Simulation summary

With r2SCAN, we obtain for Ag3HfF9 (Cc) an effective mass of holes in the b direction of 5.8 m_e and a valence-band hole effective mass at an angle of 8° to a of 20 m_e.
Calculations on C14H16F3NO2 (P-1, no. 2) with r2SCAN+rVV10 yield a valence-band hole effective mass at an angle of 3° to a of 7.9 m_e, an effective hole mass along a direction 20 degrees from the crystallographic b axis of 45 m_e and a mh* (7° from c*) of 50 m_e.
Calculations on Ag2USb2S6 (C2/m, no. 12) with r2SCAN yield a hole effective mass along a of 0.73 m_e, a hole effective mass perpendicular to the ab plane of 3.9 m_e and an effective mass of holes in the b direction of 7.3 m_e.
With r2SCAN, we obtain for Na4Cd2Si3O10 (C2/c, no. 15) a mh* (4° from c*) of 2.4 m_e, an effective mass of holes in the b direction of 3.1 m_e and a valence-band hole effective mass at an angle of 4° to a of 16 m_e.
With r2SCAN+U, we obtain for NiAlW2O8 (P1, no. 1) an effective hole mass mh parallel to [01−1] of 7.0 m_e and a hole effective mass along a of 23 m_e.
With r2SCAN+U, we obtain for Ga2VMoO6 (C2/c, no. 15) an effective mass of holes in the b direction of 13 m_e, a valence-band hole effective mass at an angle of 15° to the reciprocal axis a* of 17 m_e and a valence-band hole effective mass at an angle of 15° to c of 32 m_e.
Calculations on CaCuScTe2S (Cmcm, no. 63) with r2SCAN yield a hole effective mass along a of 0.20 m_e, an effective mass of holes in the b direction of 0.55 m_e and a mh* along c of 3.0 m_e.
Calculations on Li3BN2 (lithium boronitride) (P42/mnm, no. 136) with r2SCAN yield a mh (∥ ab) of 0.99 m_e.